Simulation summary

RhNi3 [P6_3/mmc, #194] | DFT (PBEsol) | DOS near EF (about ±0.2 eV) 1.642 states/eV per atom | spin polarization near the Fermi level -60.12 % | largest local magnetic moment (spin contribution) 0.798 μ_B
MoCu [Pm-3m, #221] | r2SCAN meta-GGA | DOS near EF (about ±0.2 eV) 1.098 states/eV per atom | average Fermi velocity 4.513 10⁵ m/s | total energy with respect to the Pmma structure 276.4 meV per atom
La2Sc2Ge2N [I4/mmm, #139] | N12 | DOS near EF (about ±0.2 eV) 0.865 states/eV per atom
ZnTi2Te4 [C2/m, #12] | r2SCAN meta-GGA | DOS near EF (about ±0.2 eV) 0.806 states/eV per atom | Voigt–Reuss–Hill shear modulus 24.38 GPa | isotropic Young's modulus in the Voigt–Reuss–Hill (VRH) scheme 63.16 GPa | Poisson's ratio (Voigt–Reuss–Hill average) 0.295 | vL (polycrystal) 3.631 km/s | transverse acoustic velocity vT in polycrystalline form 1.957 km/s
La3As2O [Immm, #71] | r2SCAN meta-GGA | DOS near EF (about ±0.2 eV) 0.302 states/eV per atom
InGa2N2As [P3m1], at 10 GPa | OFR2 | DOS near EF (about ±0.2 eV) 0.080 states/eV per atom
In3AsSb2 [Cm] | AM05 | DOS near EF (about ±0.2 eV) 0.398 states/eV per atom
Ag2Cu5Al [I4/mmm] | r2SCAN+SOC | DOS near EF (about ±0.2 eV) 0.248 states/eV per atom
LaYAl2 [Amm2, #38] | HSE06 hybrid DFT | DOS near EF (about ±0.2 eV) 0.565 states/eV per atom | average Fermi velocity 2.867 10⁵ m/s
NbW2S3Te3 [Cm, #8] | r2SCAN+D3(BJ) | DOS near EF (about ±0.2 eV) 0.371 states/eV per atom
Mg3Ni2PdGa3 [P-6, #174], +1% uniaxial strain along [11-20] | optPBE-vdW (remark: doubtful: it relaxed to a cell whose proportions differ from the given one's by over 8%) | DOS near EF (about ±0.2 eV) 0.465 states/eV per atom | E(ε) − E(0) 0.295 meV per atom | uniaxial stress (tension positive) 0.497 GPa